DFT results

Calculations on NaBe4As3 (P4/mmm) with GW (G0W0 from HSE06) yield a calculated energy gap of 0.98 eV.
Calculations on Se2O (C2) with DFT-LDA yield a calculated energy gap of 0.93 eV.
Calculations on NaLiNH (Pnma) with hybrid DFT (HSE06) yield a calculated energy gap of 2.21 eV.
With hybrid DFT (HSE06), we obtain for MgHgCd2Se4 (I-42m) a calculated energy gap of 1.61 eV.
With rev-vdW-DF2, we obtain for Pt5Sn2 (P4/mmm) (-1% uniaxial strain along [110]) a calculated energy gap of 0.00 eV.
Calculations on Fe₃Am(BO₃)₄ (C2) with hybrid DFT (HSE06) yield a calculated energy gap of 3.22 eV.
With hybrid DFT (HSE06), we obtain for a random alloy of B0.929Sb0.071N (P21/m) (remark: The cell didn't keep the structure that is given, since its atoms moved up to 1.6 Å from their sites, the atoms of one kind of site moved 0.34 Å together and it was strained by 21%, so its values are those of a distorted form) a calculated energy gap of 4.52 eV.
Calculations on Sc₃ZrCu₄ (P4/mmm) with DFT (r2SCAN) yield a calculated energy gap of 0.00 eV.
With DFT (r2SCAN), we obtain for NbN (I4₁md) a calculated energy gap of 0.50 eV. When NbN (δ, cubic, Fm-3m) is measured, the band gap is 0 eV (a metal, no gap).
Calculations on Ra₂PmRuO₆ (Fm-3m) with hybrid DFT (HSE06) (remark: 4f levels left out) yield a calculated energy gap of 2.27 eV.
With hybrid DFT (HSE06), we obtain for Tl3La2CeS6 (C2/m) a calculated energy gap of 2.57 eV.
With hybrid DFT (HSE06), we obtain for In3GaN4 (Cm) a calculated energy gap of 1.01 eV.
With WC, we obtain for MgSc2O4 (R3m) a calculated energy gap of 3.95 eV.
With hybrid DFT (HSE06), we obtain for Fe₃Ga₅O₁₂ (R3) a calculated energy gap of 3.42 eV.
Calculations on Zn₂AuGaTe₄ (I-42m) with hybrid DFT (HSE06) yield a calculated energy gap of 1.32 eV.
With MS2, we obtain for Pb₄SnSe₃Te₂ (I4mm) (+2% biaxial strain in the (001) plane, other dimensions held) a calculated energy gap of 0.53 eV.
Calculations on Zn₂InSbN₄ (I-4) with hybrid DFT (HSE06) yield a calculated energy gap of 1.19 eV.
With hybrid DFT (HSE06), we obtain for Ni₂IrCu (Pmm2) a calculated energy gap of 0.00 eV.
With r2SCAN+U, we obtain for MnTe6O13 (R-3) a calculated energy gap of 2.68 eV.
With hybrid DFT (HSE06), we obtain for CaBiAsO₆ (P312) (+1% biaxial strain in the (11-20) plane) a calculated energy gap of 3.23 eV.
Calculations on NiAl₂TeO₆ (C2/c) with r2SCAN+U yield a calculated energy gap of 3.01 eV.
Calculations on FrZnAmTe3 (Cmcm) with hybrid DFT (HSE06) yield a calculated energy gap of 0.37 eV.
With hybrid DFT (HSE06), we obtain for CuTeF₆ (P-1) a calculated energy gap of 2.66 eV.
With hybrid DFT (HSE06), we obtain for C9H14O6 (P21) a calculated energy gap of 5.98 eV.
With DFT (r2SCAN), we obtain for KBe₂B₂O₄(BO₃) (Pmn2₁) a calculated energy gap of 5.53 eV.
Calculations on C₁₅H₁₃BrO₃S (P2₁) with hybrid DFT (HSE06) yield a calculated energy gap of 2.52 eV.
Calculations on rhombohedral S (R-3) with HSEsol yield a calculated energy gap of 3.24 eV. Experiment gives S (orthorhombic, Fddd) a band gap of 2.6 eV.
With hybrid DFT (HSE06), we obtain for Sm2CdGe2 (P4/mbm) (remark: 4f levels left out) a calculated energy gap of 0.00 eV.
With DSH, we obtain for Ba₂GaVO₆ (Fm-3m) (on the lattice of Ba2GaTaO6) a calculated energy gap of 3.43 eV.
With hybrid DFT (HSE06), we obtain for CaZrO₃ (R3c) a calculated energy gap of 6.07 eV.
With hybrid DFT (HSE06), we obtain for NaNiPaSe₃ (Cmcm) a calculated energy gap of 1.33 eV.
With GW (G0W0 from r2SCAN), we obtain for IrF₃ (R-3c) a calculated energy gap of 3.41 eV.